Computed values

When AuInS2 (space group C2/m) is calculated with MACE-MPA-0 (machine-learned potential), the volume of the unit cell is 170.6 Å³ and the number of formula units Z is 2.
When Ti₂AlN (space group P6₃/mmc) is calculated with DFT-PBE, the volume of the unit cell is 105.9 Å³ and the number of atoms in the cell is 8.